First-principles data

PBE0 predicts that a N–F defect pair (N_O–F_i) in m-hafnium oxide (remark: N_O–F_i(+3) can rearrange into a lower defect; the host may rearrange around N_O–F_i(+3); N_O–F_i can rearrange into a lower defect; F_i can rearrange into a lower defect) has a binding energy of the complex ((N_O-F_i)^••• formed from N_O^•••• + F_i′, energy released on pairing) of 2.34 eV.
r2SCAN gives a C–Sc defect pair (C_O–Sc_Zr) in monoclinic zirconia [P21/c] (remark: C_O–Sc_Zr(+3) has rearranged away from the named sites; the host may rearrange around C_O(+4)) a binding energy of the complex ((C_O-Sc_Zr)^••• formed from C_O^•••• + Sc_Zr′, energy released on pairing) of 1.52 eV.